First-principles data

Gd2MoO6 (I41/acd) (at 600 K) was studied in r2SCAN, where its κ$_{ph}$ equals 1.8 W/m·K, its κ$_{lat}$ without phonon-isotope scattering equals 1.8 W/m·K, its lattice thermal conductivity at a crystallite size of 100 nm equals 1.7 W/m·K, its lattice thermal diffusivity α$_{L}$ equals 0.63 mm²/s, its constant-volume volumetric heat capacity ρc_v equals 2.87 MJ/(m³ K) and its heat-capacity-weighted anharmonic linewidth-to-frequency ratio in percent equals 7.3.

EuCo4Sb3 (P4/mmm) was studied in PBEsol+U, where its near-Fermi-level density of states (DOS, window half-width ≈ 0.2 eV) equals 0.737 states/eV per atom, its spin polarization ratio near the Fermi energy equals 9.06 % and its largest local magnetic moment (spin contribution) equals 6.728 μB.